MgZn₃Se₄ (R3m, #160)
functional: r²SCAN
unit-cell volume (hexagonal axes, 24 atoms): 566.0 Å³
volume per atom: 23.58 Å³

SrAl₂ZrO₆ (P4/mmm, #123)
functional: rigid-ion Morse (force field)
cell volume V: 101.7 Å³
number of atoms in the cell: 10
volume per atom: 10.17 Å³

NaCl-type NaBr
functional: GGA-PBE
unit cell volume (8 atoms): 220.0 Å³

Fe₈Co₄PbGe₃ (P4̄3m, #215)
functional: HISS
remark: doubtful
volume of the conventional unit cell: 218.6 Å³
number of atoms in the cell: 16

TiNb₂Ru₃ (P4/mmm, #123)
functional: GGA-PBEsol
unit-cell volume (6 atoms): 89.98 Å³
volume per atom: 15.00 Å³

BaAu₂AlSn (P4/nmm, #129)
functional: PET-MAD-S 1.6 (machine-learned potential)
volume of the unit cell (Z = 2): 245.4 Å³
volume per atom: 24.54 Å³

W₄PtGaS₈ (F4̄3m, #216)
functional: GFN1-xTB (tight binding)
unit cell volume: 1093 Å³
number of atoms in the cell: 56

ZrMoP2 (Imm2)
functional: PET-OMat-S (machine-learned potential)
conventional cell volume (Z = 2): 131.3 Å³
volume per atom: 16.41 Å³